Computed values

formula, symmetry, theory, volume of the unit cell [Å³], number of formula units Z
CoInSi, #11, DFT-r2SCAN, 92.17, 2